First-principles data

| formula | space group | system | method | result |
|---|---|---|---|---|
| MnFe | Cmmm | -1.2% biaxial strain in the (010) plane | PBEsol+DMFT | electronic specific heat coefficient C_el/T 14.082 mJ/(mol K²) |
| triclinic MnAg2NaCl6 | P1 | - | r²SCAN+U | energy above the convex hull 21 meV/atom; Fermi-level density of states 0.19 per eV per atom; bare Sommerfeld coefficient 4.6 mJ/(mol K²); D_calc 3.60 g/cc |
| Ce2UNpN4 | P2/m | - | r²SCAN | energy above the convex hull 0.0 meV/atom; cohesive energy of the solid 6.26 eV/atom; Fermi-level density of states 0.79 per eV per atom; bare Sommerfeld coefficient 14.88 mJ/(mol K²); D_calc 10.81 g/cc; formation energy per atom including spin-orbit coupling -1.663 eV/atom |
| monoclinic UCo2Ag2S6 | C2/m | - | r²SCAN | energy above the convex hull 65 meV/atom; cohesive energy of the solid 4.21 eV/atom; Fermi-level density of states 0.17 per eV per atom; bare Sommerfeld coefficient 4.4 mJ/(mol K²); D_calc 6.34 g/cc; formation energy per atom including spin-orbit coupling -0.729 eV/atom |
| MgMnPd6 | P4/mmm | - | r²SCAN | energy above the convex hull 5 meV/atom; cohesive energy of the solid 4.11 eV/atom; Fermi-level density of states 0.85 per eV per atom; bare Sommerfeld coefficient 16.08 mJ/(mol K²); D_calc 9.92 g/cc |
| orthorhombic Al3Ga5La2 | Ibam | - | r²SCAN | energy above the convex hull 37 meV/atom; cohesive energy of the solid 3.80 eV/atom; Fermi-level density of states 0.34 per eV per atom; bare Sommerfeld coefficient 8.1 mJ/(mol K²); D_calc 5.69 g/cc |
| WNi2Pt2 | C2/m | - | PBEsol+DMFT | electronic specific heat coefficient C_el/T 9.635 mJ/(mol K²) |
| rhombohedral Au2AgPdBa6 | R3 | - | r²SCAN | energy above the convex hull 35 meV/atom; cohesive energy of the solid 3.09 eV/atom; Fermi-level density of states 0.65 per eV per atom; bare Sommerfeld coefficient 15.3 mJ/(mol K²); D_calc 5.43 g/cc; formation energy per atom including spin-orbit coupling -0.478 eV/atom |